Calculated properties

Compound, Space group, System, Method, Remark, Result
Ca₃Ge₂As₄, "P2₁/c, #14", self-localized hole, r2SCAN, no self-trapped carrier was found, E_ST 0.00 eV
YMgZn₂Ga₂, "P-3m1, #164", -, r2SCAN, -, resistivity–mean free path product along the worst axis 17.5 ×10⁻¹⁶ Ω m²
C₂H₇O₈P₂Yb, "P-1, #2", -, r2SCAN+rVV10 shifted to the HSE06 gap, -, long-wavelength index of refraction 1.58; electronic part of the relative permittivity (ε_el) 2.48; 589 nm refractive index 1.59; long-wavelength birefringence 0.042; birefringence Δn at 589 nm 0.046; Abbe number V_d 62
OsGa₃, "P4₂/mnm, #136", -, r2SCAN, -, Pugh's ductility index (B/G) 1.74; compressional wave velocity 5.09 km/s; S-wave velocity V_S 2.90 km/s; mean sound velocity v_m 3.22 km/s; T_D 367 K; κ_min 0.89 W/m·K
NbV5C4, P4/m, -, SCAN, -, density of states within about 0.2 eV of the Fermi energy 0.490 states/eV per atom
6H-B phase of Ba₃NiSb₂O₉, -, -, r2SCAN+U, -, largest spin magnetic moment in an atom-centered sphere 1.68 Bohr magnetons; stabilization energy of the best altermagnetic state over the best competing magnetic state -7.3 meV per magnetic atom
BSi₂As, "I-42d, #122", -0.75% isotropic strain within the (001) plane, HSE06, -, strain perpendicular to the (001) plane 0.479 %
Ag(001) on ZrSi2(001) (C49 structure), -, -, r2SCAN+rVV10, -, work of separation (WoS) 2.06 J m⁻²; W_adh (upper limit 2 × metal surface energy) 2.06 J m⁻²; contact angle θ 54 degrees; vertical distance across the interface 1.87 Å